At the PBE+D4 level, GaAlAsSb in R3m shows a conventional cell volume (hexagonal axes) of 308.8 Å³ and a number of formula units Z of 3.

According to DFT-r2SCAN, Al₄₈Ge₁₁O₉₄(CO₂) in C2/m, #12 has a cell volume V of 3086 Å³, a number of atoms in the cell of 312 and a volume per atom of 9.890 Å³.